DFT results

According to DFT (r2SCAN), Zn2TeO5 in C2/c has a bulk elastic modulus of 152 GPa.

According to DFT (r2SCAN), CsMnO4 in Pnma has a bulk elastic modulus of 16 GPa.

At the rVV10 level, W2VS5Te in P3m1 shows a bulk elastic modulus of 55 GPa.

At the PET-OMAD-S (machine-learned potential) level, Sn3SSe2 in C2/c shows a bulk elastic modulus of 53 GPa.